Calculated properties

Q: What does GGA-PBEsol give for V3N in P6322 (on the lattice of Co3N)?
A: The minimum optical phonon frequency ω_min at the Γ point (imaginary modes negative) is 32.33 cm^-1.

Task: estimate the r2SCAN meta-GGA result for MgAg3Al3 in R-3.
Answer: average interband contribution to Im(ε) in the 800–2500 nm range 16

Task: estimate the r²SCAN+U result for KCaNpBr6 in P-31c.
Answer: local magnetic moment on Np 3.78 Bohr magnetons

Q: What does PET-OMAD-S (machine-learned potential) give for In3Sc2N5 in C2/m?
A: The G_VRH is 100.7 GPa, the polycrystalline Young's modulus (Hill) is 254.2 GPa, the Poisson's ratio from the Hill-averaged bulk and shear moduli is 0.262, the aggregate compressional wave velocity VP is 6.698 km/s, the isotropic aggregate VS is 3.802 km/s and the Debye characteristic temperature from elastic data is 549.3 K.

Task: estimate the HSE06 hybrid DFT result for the (1 0 1) facet of Ba2CaWN4 in Fddd (terminated by Ba over Ca, from the bulk band edges).
Answer: E_vac − E_CBM -0.5 eV

Task: estimate the r²SCAN+rVV10 result for CsMg4Sb2As in P4/mmm.
Answer: formation energy per atom -0.7 eV per atom

Q: What does r2SCAN meta-GGA give for Zr3Si2 in P4/mbm?
A: The mass per unit volume is 5.85 g/cm3, the formation energy ΔEcp relative to the most competing phases is -27 meV/atom, the E_coh is 6.20 eV per atom and the total DOS at the Fermi energy is 0.76 per eV per atom.
In experiments on Zr3Si2 (P4/mbm), the density is 5.9 g/cm³ (tetragonal, theoretical density).

Q: What does mBEEF give for Ta3NbMo4 in P4/mmm?
A: The density of electronic states g(E) within roughly 0.2 eV on either side of the Fermi level is 0.610 states/eV per atom.

Task: estimate the HISS result for In5GaS8 in I-4 (at 8 GPa).
Answer: average volume per atom 19 A^3/atom

Q: What does GFN1-xTB (tight binding) give for 3R-WS2 in R3m (-2.4% uniaxial deformation along [1-100], cell otherwise fixed) (remark: doubtful: it relaxed to a cell whose proportions differ from the given one's by over 8%)?
A: The minimum optical phonon frequency ω_min at the Γ point (imaginary modes negative) is 310.7 cm^-1.

Task: estimate the r2SCAN meta-GGA result for monoclinic Ga2S3 in Cc (at 600 K).
Answer: frequency ω at which the normalized cumulative κL of 100 nm grains reaches 50% 55 cm^-1 and frequency ω at which the normalized cumulative κL of 100 nm grains reaches 90% 106 cm^-1

Q: What does HSE06 with spin–orbit coupling give for electron transport in SrGa2SiO6 in C2/c?
A: The thermopower at 600 K for a doping level of 1e+18 cm⁻³ is -476 uV/K, the thermopower at 600 K for a doping level of 1e+19 cm⁻³ is -281 uV/K and the thermopower at 600 K for a doping level of 1e+20 cm⁻³ is -112 uV/K.

Task: estimate the r2SCAN meta-GGA result for the (001) surface of Cs2(UO2)2(SO4)3 in P-421m (ending in half a plane of Cs over Cs).
Answer: surface energy σ 0.1 J m⁻²

Task: estimate the r2SCAN meta-GGA result for Ag2GeO3 in Cmc21.
Answer: one-dimensional r.m.s. amplitude of vibration of silver atoms at 298 K 0.164 Å, one-dimensional r.m.s. amplitude of vibration of germanium atoms at 298 K 0.095 Å and one-dimensional r.m.s. amplitude of vibration of oxygen atoms at 298 K 0.130 Å

Q: What does r²SCAN+U and r²SCAN+U+rVV10 give for C4H14N2O10Te2V2 in P-1?
A: The static k value is 10.

Q: What does r²SCAN+rVV10 shifted to the HSE06 gap give for trimeric TcOF4?
A: The optical absorption edge at 1 μm⁻¹ (direct transitions only) is 3.50 eV, the computed absorption onset relative to the band gap is 0.04 eV, the optical absorption edge at 10 μm⁻¹ (direct transitions only) is 6.21 eV, the α_dir(589 nm) is 0.00 per μm and the limiting efficiency of a 0.5-micrometre-thick solar cell based on the direct absorption spectrum is 0.8 %.

Task: estimate the WC result for TaNbVO6 in Cm (parallel (FM) spin order).
Answer: largest single-site spin moment (m_max) 1.977 Bohr magnetons

Task: estimate the r2SCAN meta-GGA result for GdWO4Cl in C2/m.
Answer: density-of-states mass of conduction electrons 1.5 m_e, CB effective density of states at 300 K 4.8e+19 per cm³, gap to the next-higher conduction band in the same spin channel 0.16 eV, effective mass of holes 1.8 m_e, hole DOS mass mdh 9.9 m_e and effective valence band density of states (300 K) 7.8e+20 per cm³

Q: What does r2SCAN meta-GGA give for Cs2CaP4O12 in I-4?
A: The first-neighbor distance r(P–O) is 1.48 Å, the first-neighbor distance r(Ca–O) is 2.50 Å and the first-neighbor distance r(Cs–O) is 2.94 Å.

Task: estimate the r2SCAN meta-GGA result for CrPd2Ag in P4/mmm.
Answer: plasma energy 4.66 eV, vF,rms 4.63 ×10⁵ m/s, ρ0 × λ 11.4 ×10⁻¹⁶ Ω m², minimum plasma frequency 4.41 eV, plasma frequency along the direction where it is highest 4.78 eV and resistivity–mean free path product along the best axis 10.7 ×10⁻¹⁶ Ω m²

Task: estimate the PET-OMat-S (machine-learned potential) result for Y2PdAg in P4/mmm ((110) plane strained biaxially by -2%).
Answer: minimum optical phonon frequency ω_min at the Γ point (imaginary modes negative) 72.91 cm^-1

Task: estimate the r²SCAN+rVV10 result for Y4GeSb2Se in P2/m.
Answer: ⟨V_Bader⟩(Y) 16.5 Å^3, ⟨V_Bader⟩(Ge) 35.9 Å^3, ⟨V_Bader⟩(Sb) 40.5 Å^3 and ⟨V_Bader⟩(Se) 33.5 Å^3

Task: estimate the r²SCAN+rVV10 shifted to the HSE06 gap result for Y2GeBr2 in P-3m1.
Answer: ordinary refractive index at 589 nm 2.34 and refractive index along the c axis at 589 nm 3.15

Task: estimate the r2SCAN meta-GGA result for MgCdSeTe in R3m.
Answer: average volume per atom 31 A^3/atom

Task: estimate the r2SCAN meta-GGA result for VNi4Pt4 in P1.
Answer: electric field gradient Vzz at V 1.35 ×10²¹ V/m², ηQ(V) 0.43, absolute value of eQV_zz/h at the vanadium nucleus 1.69 MHz and highest nuclear quadrupole resonance frequency of vanadium 0.356 MHz

Q: What does r2SCAN meta-GGA give for YPtCuIn in F-43m?
A: The reflectivity for light of wavelength 450 nm is 27 %, the reflectivity for light of wavelength 550 nm is 58 %, the reflectivity for light of wavelength 633 nm is 67 % and the reflectivity for light of wavelength 650 nm is 70 %.

Q: What does GGA-PBEsol give for TlInTe2 in I-4m2 (constrained to the CsInTe2 lattice)?
A: The computed bandgap energy is 0.3 eV.
Experimentally, unstrained TlInTe2 (I4/mcm) has a band gap of 0.86 eV (indirect).

Q: What does r2SCAN meta-GGA give for CsBiCuF6 in P1?
A: The magnetic moment is 0.1 μB/atom.

Task: estimate the HSE06 hybrid DFT result for Cr(NH3)2F3 in C2/m.
Answer: computed bandgap energy 5.3 eV

Q: What does r²SCAN+U+rVV10 give for Ti3TeCl7 in P3m1?
A: The modulus of elasticity in shear is 9.5 GPa, the modulus of elasticity in tension is 23.7 GPa, the Poisson's coefficient ν is 0.25, the mass per unit volume is 3.05 g/cm3, the bulk modulus (K) is 13.4 GPa and the elastic anisotropy index Aᵁ is 5.8.

Q: What does HSE06 hybrid DFT give for Mg5CdPt4Au2 in I4/mmm (at 15 GPa)?
A: The computed bandgap energy is 0.0 eV.

Q: What does HSE06 hybrid DFT give for ZrIrPtZn in I-4m2?
A: The computed bandgap energy is 0.0 eV.